First-principles data

a (100)-oriented orthorhombic antiperovskite Sr₃SiO surface (14.1-Å-thick slab) was studied in r²SCAN+rVV10, where its surface IP equals 1.91 eV. A freestanding sheet of CdGeBr₄ (C2/m, monoclinic) (1 layer thick) was studied in rev-vdW-DF2, where its surface IP equals 6.71 eV. Within HSE, a (110)-oriented Hg₂ZnS₃ surface (Cmc2₁, orthorhombic) (HgS termination above HgS, from the bulk band edges) is found to have a surface IP of 6.09 eV. Within r²SCAN+rVV10, a (111̄)-oriented Ag₂TeSeS₂ surface (Cc, monoclinic) (Ag₀.₅Se (out of AgSe) termination above Ag, from the bulk band edges) is found to have a surface IP of 5.51 eV. Within WC, a (001)-oriented Ba₂SnTe₃ surface (C2/c, monoclinic) (13.6-Å-thick slab) is found to have a surface IP of 3.78 eV. Within r²SCAN, a (011̄2)-oriented Ca₃IrO₆ surface (R3̄, rhombohedral) (CaO₂ termination above Ca, from the bulk band edges) is found to have a surface IP of 4.40 eV. a (210)-oriented ordered In₀.₇₅Al₀.₂₅P surface (P4̄3m, cubic) (P termination above InAl, from the bulk band edges) was studied in r²SCAN, where its surface IP equals 5.26 eV. a (111)-oriented half-Heusler ZrPtSn surface (Sn termination above Pt, from the bulk band edges) was studied in r²SCAN, where its surface IP equals 4.66 eV. Within r²SCAN, a (100)-oriented TlGdTi₂O₆ surface (Pmc2₁, orthorhombic) is found to have a surface IP of 4.63 eV. Within r²SCAN, a (0001) slab of strontium zirconium oxide (SrZrO₃) (R3̄, rhombohedral) is found to have a surface IP of 3.55 eV. a (101)-oriented scheelite-type calcium molybdate surface (O termination above O, Mo and O, from the bulk band edges) was studied in r²SCAN, where its surface IP equals 9.33 eV. Within HSE12s, a (010)-oriented GaAl₂As₂Sb surface (Imm2, orthorhombic) (6.2-Å-thick slab) is found to have a surface IP of 5.06 eV. The (110) surface of AgSnF5 (C2/c) (ending in Ag over F, from the bulk band edges) was studied in r²SCAN, where its surface IP equals 7.29 eV. Within r²SCAN, a (001)-oriented monoclinic yttrium oxyhydroxide surface (O termination above H, from the bulk band edges) is found to have a surface IP of 4.87 eV. a (010)-oriented BaAg₂SiTe₄ surface (I222, orthorhombic) was studied in r²SCAN, where its surface IP equals 4.97 eV. A (100) slab of rubidium hydrogen sulfide (RbHS) (Cmcm, orthorhombic) (7.3-Å-thick slab) was studied in HSE, where its surface IP equals 4.92 eV.